Computed values

At the PBEsol level, SrCaMgAsP (Cmc21) shows a frequency of the lowest Γ-point optical mode (negative values denote imaginary frequencies) of 78.81 1/cm, an orientation-averaged linear thermal expansion coefficient α_L(300 K) of 14.20 ppm/K, a mean Gruneisen parameter ⟨γ⟩ (300 K) of 1.236, an isobaric heat capacity at 300 K of 118.20 J/(mol K) and a standard entropy at 298.15 K of 162.90 J/(mol K).